DFT results

Mo2AsS2 (P21/m) / r2SCAN+rVV10 / unit cell volume (Z = 2) 170.2 Å³
Al1 F7 Pb1 (Cmme) / r2SCAN+rVV10 / cell volume V 416.2 Å³ / number of formula units Z 4 / volume per atom 11.56 Å³
Al1 Ba1 Sn1 (Pnma) / r²SCAN / volume of the conventional unit cell (Z = 4) 384.5 Å³
In1 O6 Sn2 Ta1 (P4/mmm) / GGA-PBE / cell volume (Z = 1) 140.0 Å³